Calculated properties

orthorhombic Sr2Si was studied in AMSET without the carriers' screening of phonons (r²SCAN's bands fitted to HSE06's, with spin-orbit coupling), where its AMSET-calculated electron mobility μ_e at 900 K equals 28 cm²/Vs, its AMSET power factor at 900 K and optimal electron doping equals 9.9 μW/(cm K²), its Seebeck coefficient calculated with AMSET at 900 K and an electron concentration of 10¹⁹ cm⁻³ equals -315 μV/K, its peak n-type ZT at 900 K with an assumed lattice thermal conductivity equals 0.48, its AMSET-calculated n-type mobility at 900 K along the axis with the second-highest mobility equals 16 cm²/Vs and its polar optical phonon scattering rate of electrons in the pure crystal at 900 K equals 158.8 per ps.